Calculated properties

- CdI2-type magnesium diiodide (space group P$\bar{3}$m1, #164), two-dimensional crystal, 1 layer: r2SCAN+D3(BJ) cleavage energy E$_{cl}$ 0.2 J m-2
- InTe (indium(II) telluride) (space group P6$_{3}$/mmc, #194), two-dimensional crystal, 1 layer: DFT-LDA cleavage energy E$_{cl}$ 0.2 J m-2
- ordered Sn$_{0.5}$Ge$_{0.5}$Se (space group P2$_{1}$/m, #11), two-dimensional crystal, 1 layer: rev-vdW-DF2 (remark: doubtful) cleavage energy E$_{cl}$ 0.5 J m-2
- PbSiN2 (space group P3m1), sheet, 1 layer: PBE+D3(BJ) cleavage energy E$_{cl}$ 0.5 J m-2